Calculations on Ba4 Fe5 O15 Sr1 (space group P4/mmm) with r2SCAN+U yield a net magnetic moment μ of 0.80 μB/atom.
With r2SCAN+rVV10 shifted to the HSE06 gap, we obtain for K2Cu2PuSe4 (space group C2/m) a calculated onset energy in excess of the band gap E_g of 0.27 eV, a direct absorption edge (α = 10 μm⁻¹) of 1.00 eV, a coefficient of direct absorption for 589 nm light of 6.7 per μm and an ideal solar conversion efficiency of a 0.5 micron thick PV cell without phonon-assisted absorption of 15.3 %.
With DFT (r2SCAN), we obtain for As2 Pt1 Sc6 (space group P6̄2m) an elastic shear modulus of 47.8 GPa, a Young's modulus of 122 GPa, a Poisson's ratio (μ) of 0.28, a density ρ of 5.55 g cm⁻³, a bulk modulus of elasticity of 90.7 GPa and an elastic anisotropy index Aᵁ of 0.36.
With DFT (r2SCAN), we obtain for Fe8 Mo3 Nb1 (space group P3m1) a Nb-4d N(E_F) per eV per Nb atom of 0.70, a Mo-4d N(E_F) per eV per Mo atom of 0.69 and a Fe-3d N(E_F) per eV per Fe atom of 0.46.
With PET-MAD-S 1.6 (machine-learned potential), we obtain for Ge5 S2 Se4 Sn1 (space group C2/m) an incompressibility of 38 GPa.
With DFT (r2SCAN), we obtain for the Ir1 P1 Pr1 (001) surface (space group I4₁md) (P termination above Ir) a work function Φ of 5.36 eV.
In experiments on Ar (Fm-3m), the shear modulus is 1 GPa (solid, 76.8 K, Hill average of single-crystal elastic constants), the Young's modulus is 2.6 GPa (solid, 76.8 K, Hill average of single-crystal elastic constants), the C11 is 2.33 GPa (fcc, single crystal, 82 K, Brillouin scattering), the C12 is 1.83 GPa (solid, single crystal, extrapolated to 0 K) and the C44 is 1.12 GPa (solid, single crystal, 82.3 K, Brillouin scattering). With rev-vdW-DF2, we obtain for fcc Ar an arithmetic mean of the Voigt and Reuss shear moduli of 1.95 GPa, a Hill-averaged Young's modulus of 4.99 GPa, an elastic constant C11 of 5.07 GPa, an elastic constant C12 of 3.06 GPa and an elastic constant C44 of 3.04 GPa.
With r2SCAN+rVV10, we obtain for Al4 As3 Sb1 (space group P4̄3m) (evaluated at temperature T = 300 K) a median mean free path (MFP) of heat-conducting phonons of 380 nm, a median v_g of heat-carrying phonons of 2.7 km/s and a median heat-carrier lifetime of 120 ps.